First-principles data

r²SCAN+U run on VTiO4 (space group No. 31) finished: elastic stiffness C11 = 332 GPa, elastic stiffness C12 = 119 GPa, elastic stiffness C13 = 106 GPa, elastic stiffness C22 = 342 GPa, elastic stiffness C23 = 152 GPa, elastic stiffness C33 = 196 GPa
r²SCAN+rVV10 run on amorphous C-H (33.3 at.% H, balance C, density 1.8 g/cm³) (remark: a learned potential made the glass; this method failed its lab check; its conductivities tend to be low) finished: Allen–Feldman κ at 100 K = 0.349 W/m·K, Allen–Feldman κ at 150 K = 0.564 W/m·K, Allen–Feldman κ at 200 K = 0.761 W/m·K, Allen–Feldman κ at 250 K = 0.932 W/m·K, Allen–Feldman κ at 400 K = 1.29 W/m·K, Allen–Feldman κ at 500 K = 1.44 W/m·K
r²SCAN+rVV10 with HSE06 band edges run on Cu(111)/zircon-type HfSiO4(100) finished: electron injection barrier = 2.69 eV
r²SCAN+rVV10 run on Ca3NaSb2H (space group No. 71) finished: minimum Na–H interatomic distance = 2.26 Å, minimum Ca–H interatomic distance = 2.34 Å, minimum Ca–Sb interatomic distance = 3.16 Å
r2SCAN meta-GGA run on MoTi2 (space group No. 12) finished: Ti 3d electron count per atom (filled states) = 2.9, Ti 3d-band center vs. E_F (occupied states) = -1.35 eV, Mo 4d electron count per atom (filled states) = 5.6, Mo 4d-band center vs. E_F (occupied states) = -1.80 eV
HSE06 hybrid DFT run on AlCdSiN3 (space group No. 4), +3% biaxial strain in the (100) plane, other dimensions held finished: wavenumber of the lowest-lying optical phonon at the Brillouin zone centre (negative if imaginary) = 106.8 1/cm
DFT-LDA run on CaO (space group P63/mmc) finished: wavenumber of the lowest-lying optical phonon at the Brillouin zone centre (negative if imaginary) = 193.7 1/cm
HSE06 hybrid DFT run on W2MnYO8 (space group No. 2) finished: highest Mn on-site moment magnitude within atom-centered spheres = 4.15 Bohr magnetons, highest W on-site moment magnitude within atom-centered spheres = 0.36 Bohr magnetons
r²SCAN shifted to the HSE06 gap run on MgAuF5 (space group P-1) finished: long-wavelength limit of the optical refractive index n_∞ = 1.60, high-frequency dielectric constant ε_∞ = 2.56, RI at 589 nm = 1.62, optical birefringence (λ → ∞) = 0.236, optical birefringence at 589 nm = 0.259, ν_d = 36
r²SCAN+U run on Ba4NiSbO8 (space group Cmmm) finished: one-dimensional rms displacement of Ba atoms at 298 K = 0.080 Å, one-dimensional rms displacement of Ni atoms at 298 K = 0.068 Å, one-dimensional rms displacement of Sb atoms at 298 K = 0.062 Å, one-dimensional rms displacement of O atoms at 298 K = 0.092 Å
r2SCAN meta-GGA run on Ba2AuSi3 (space group Fmmm) finished: color coordinate L* = 70, CIE a* = -1, b* = 2, CIELAB chroma = 2
rev-vdW-DF2 run on NbWS4 (space group Pm) finished: energy barrier for interlayer sliding = 1.99 meV/Å², energy barrier for interlayer sliding at the more resistant gap if two exist = 1.99 meV/Å²